First-principles data

formula & symmetry & method & result \\
\hline
orthorhombic samarium orthoaluminate & - & DFT (PBEsol) & cell volume V 208.0 Å³; number of formula units Z 4 \\
Ga2AlP2As & I4/mmm & DFT (PBEsol) & cell volume V (Z = 2) 204.6 Å³ \\
CsKHgPb intermetallic & Ama2, orthorhombic & r2SCAN meta-GGA & unit cell volume 697.1 Å³; number of formula units Z 4 \\
Hf$_{2}$Au$_{3}$Cu intermetallic & P4mm, tetragonal & r2SCAN+rVV10 & unit-cell volume (6 atoms) 104.0 Å³ \\
copper iron molybdenum oxide CuFe$_{2}$Mo$_{3}$O$_{12}$ & P$\bar{1}$, triclinic & r2SCAN+U & volume of the conventional unit cell (Z = 2) 581.4 Å³ \\
wurtzite aluminum antimonide & - & DFT-LDA & cell volume V 113.4 Å³; number of formula units Z 2; volume per atom 28.36 Å³ \\
LiRuGe4 & I4/mcm & r2SCAN meta-GGA & volume of the conventional unit cell (Z = 4) 380.4 Å³ \\
GaIn$_{3}$Se$_{3}$S & P3m1, trigonal & DFT-LDA & unit cell volume 205.8 Å³; number of atoms in the cell 8; volume per atom 25.73 Å³ \\
HfAl$_{2}$Mn$_{3}$ intermetallic & P4/mmm, tetragonal & r2SCAN meta-GGA & cell volume (6 atoms) 92.40 Å³ \\
Sr$_{2}$GeO$_{4}$ (strontium orthogermanate) & Pnma, orthorhombic & r2SCAN meta-GGA & cell volume 417.2 Å³; number of atoms in the cell 28; volume per atom 14.90 Å³ \\
manganese iridium silicide MnIrSi & Pnma, orthorhombic & r2SCAN meta-GGA & cell volume V (12 atoms) 170.6 Å³ \\
rubidium sodium bromide Rb$_{3}$Na$_{2}$Br$_{5}$ & I4/mmm, tetragonal & SevenNet-l3i5 (machine-learned potential) & cell volume V (20 atoms) 756.2 Å³ \\
C$_{8}$H$_{14}$O$_{6}$Se$_{2}$ & P$\bar{1}$, triclinic & PBEsol+D3 & cell volume 256.8 Å³; number of formula units Z 1 \\
PdTe & P42/m & r2SCAN+rVV10 & unit cell volume (Z = 8) 385.3 Å³; volume per atom 24.08 Å³ \\
Cs2LiF3 & C2/m & r2SCAN meta-GGA & cell volume 494.9 Å³; number of atoms in the cell 24 \\
Heusler SnCo$_{2}$V & - & DFT (PBEsol) & unit cell volume 209.1 Å³; number of formula units Z 4 \\